Simulation summary

Formula	Symmetry	System	Theory	Remark	Result
LaZn2InAl(001) surface	I-4m2	terminated by a half-occupied layer of Zn over InAl	r²SCAN	-	work function 4.50 eV
Y4Ge2N	I4/mmm	-	r²SCAN	-	reflectivity for light of wavelength 450 nm 34 %; reflectivity for light of wavelength 550 nm 45 %; reflectivity for light of wavelength 633 nm 42 %; reflectivity for light of wavelength 650 nm 42 %
AgNiPtO4	Imma	-	r²SCAN	-	length of lattice vector a 5.767 Å; b-axis length 6.334 Å; lattice constant c 8.986 Å
Y3Au3Bi4	I-43d	-	r²SCAN+rVV10 shifted to the HSE06 gap	-	n∞ 5.22; high-frequency dielectric constant 27.2; refractive index at a wavelength of 589 nm 4.60; optical absorption edge at 1 μm⁻¹ (direct transitions only) 1.06 eV; theoretical onset energy in excess of the band gap Eg 0.31 eV; optical absorption edge at 10 μm⁻¹ (direct transitions only) 1.18 eV
Nb3Ag	Cmmm	-	r²SCAN	-	formation energy 0.07 eV/atom
defect chalcopyrite ZnGa2S4	-	vacant Ga site (Va(Ga)), 2b site (0, 0, 0.5)	HSE06	further charges may be stable	(2−/3−) thermodynamic transition level above the valence band edge 2.06 eV; (2−/3−) thermodynamic transition level below the conduction band edge 1.48 eV
ScPd2Ga/N-terminated diamond (100) Schottky junction	-	-	r²SCAN with HSE06 band edges	this method failed its lab check	electron injection barrier 3.30 eV; hole injection barrier 1.99 eV
RaPtCl6	R-3m	+1.5% biaxial strain parallel to (0001)	r²SCAN	-	median optical transition energy 6.216 eV; energy difference ΔE with respect to the unstrained lattice 0.796 meV atom⁻¹; average of the two in-plane principal stresses (tension taken as positive) 0.476 GPa
RhBi2	P-1	-	r²SCAN+rVV10	-	number of electrons in occupied 4d states per Rh atom 8.5; occupied Rh 4d band center relative to the Fermi level -2.54 eV; number of electrons in occupied 6s states per Bi atom 1.8; occupied Bi 6s band center relative to the Fermi level -10.99 eV; number of electrons in occupied 6p states per Bi atom 3.0; occupied Bi 6p band center relative to the Fermi level -3.13 eV
β-Al0.75In0.5Ga0.75O3/β-Al0.5Ga1.5O3 on β-Al0.5Ga1.5O3(010)	-	-	a dielectric-dependent hybrid + SOC	-	ΔEc (β-Al0.5Ga1.5O3 relative to β-Al0.75In0.5Ga0.75O3) 0.608 eV; theoretical energy gap of β-Al0.75In0.5Ga0.75O3 4.94 eV; theoretical energy gap of β-Al0.5Ga1.5O3 5.58 eV
Fm-3m Cu(100) on P4/ncc Sr3SiO5(100)	-	-	r²SCAN+rVV10	this method failed a lab check: work of separation	W_sep 0.808 J/m²
Sr3CoIrO6	C2/c	-	HSE06	-	theoretical smallest direct gap 1.74 eV
non-crystalline Ge-Te-Se (37 at.% Te and 24 at.% Se, balance Ge)	-	-	r²SCAN with HSE06's shift	a learned potential made the glass; this method failed a lab check: Tauc gap, between like materials	theoretical optical band gap (Tauc) 0.670 eV
alpha-rhombohedral B	-	under uniaxial strain of +0.75% in the [11-20] direction	r²SCAN	-	average transverse strain -0.113 %
Ca3Sn2O7	Cmc21	-	r²SCAN	-	energy above hull (E_hull) 25 meV atom⁻¹; energy of cohesion 5.33 eV/atom; density 4.99 g/cm³; spin-orbit-corrected formation energy per atom -2.606 eV/atom
Sc8O2N	P-3m1	-	r²SCAN	-	Drude plasma energy ħΩ_p 1.10 eV; rms electron group velocity at EF 1.49 ×10⁵ m/s; ρλ 66.3 ×10⁻¹⁶ Ω m²; plasma frequency along the direction where it is lowest 0.86 eV; maximum plasma frequency 1.47 eV; resistivity–mean free path product along the best axis 39.1 ×10⁻¹⁶ Ω m²
KNa2YSi6O15	Imma	-	r²SCAN	-	principal EFG component Vzz at the K site 1.07 ×10²¹ V/m²; ηQ(K) 0.88; K quadrupolar coupling magnitude 1.56 MHz; highest nuclear quadrupole resonance frequency of potassium 0.873 MHz; principal EFG component Vzz at the Na site 1.14 ×10²¹ V/m²; ηQ(Na) 0.72
CsLuNiO3	Cmcm	-	r²SCAN+U	-	principal EFG component Vzz at the Cs site 12.3 ×10²¹ V/m²; ηQ(Cs) 0.39; Cs quadrupolar coupling magnitude 1.02 MHz; highest nuclear quadrupole resonance frequency of cesium 0.215 MHz; principal EFG component Vzz at the Lu site 19.1 ×10²¹ V/m²; ηQ(Lu) 0.76
Cs2HgCdCl6	Fm-3m	-	r²SCAN+rVV10	-	energy above hull (E_hull) 7 meV atom⁻¹; energy of cohesion 2.83 eV/atom; density 4.54 g/cm³; spin-orbit-corrected formation energy per atom -1.672 eV/atom
Sr4OCl6	P63mc	-	r²SCAN and r²SCAN+rVV10	signs depend on the cell's orientation	r51^ion -0.43 pm/V; r33^ion -0.23 pm/V; r13^ion -0.19 pm/V
BeCN2	I-42d	Fe on Be's site	r²SCAN with HSE06 band edges	-	number of unpaired electrons per defect of charge +1 5; number of unpaired electrons per defect of charge 0 4; number of unpaired electrons per defect of charge -1 3; number of unpaired electrons per defect of charge -2 2; number of unpaired electrons per defect of charge -3 1
ScTi4In5	P4/mmm	-	r²SCAN	-	theoretical bandgap 0.00 eV
AcFeO6Br	P312	-	r²SCAN	-	volume 13.7 A^3/atom
InGa2AlO6	C2/c	-	HSE06	-	theoretical bandgap 3.84 eV
Heusler Co2TiAl	Fm-3m	-	r²SCAN	-	highest lattice vibrational frequency 410 cm⁻¹; mean phonon frequency 253 cm⁻¹; Debye temperature θD from the average phonon frequency 486 K; maximum phonon gap 24 cm⁻¹; zero-point vibrational energy (ZPVE) 47.1 meV atom⁻¹; mass-specific isochoric heat capacity at 298 K 0.455 J g⁻¹ K⁻¹
CuNbO3F	P-1	-	r²SCAN	-	mean on-site force constant Φii of Cu 218 N/m; mean on-site force constant Φii of Nb 583 N/m; mean on-site force constant Φii of O 249 N/m; mean on-site force constant Φii of F 110 N/m
KMgCl3	Pnma	-	evGW0 from r²SCAN	-	evGW0 direct band gap 8.65 eV
CuMgP2O7	C2	-	HSE06	-	magnitude of the largest Cu magnetic moment within atomic spheres 0.80 Bohr magnetons
RbKH2Cl4	I422	-	r²SCAN	-	volume 25.0 A^3/atom
YIn2SnSe4	P2/m	-	r²SCAN+rVV10	-	bare conduction-electron plasma energy Ep 2.55 eV; minimum Drude plasma frequency over polarization directions 1.43 eV; position of the lowest plasmon resonance 14.95 eV; solar absorptance at zero transmittance 62 %; visible light transmission (VLT) through a 10 nm film 34 %; hyperbolic spectral bandwidth Δ(ħω) 0.00 eV
cubic diamond (C)	-	substitutional Al atom complexed with a substitutional Sn atom (Al(C)–Sn(C))	r²SCAN	-	(1+/0) thermodynamic transition level above the valence band edge 2.69 eV; (0/1−) thermodynamic transition level above the valence band edge 3.11 eV
infinite-layer SrCuO2	P4/mmm	-	r²SCAN+U+rVV10	-	largest site-resolved magnetic moment 0.54 Bohr magnetons; magnetisation μ0M 0.00 T; energy gain of the FM state over the most stable alternative spin configuration -128 meV per magnetic atom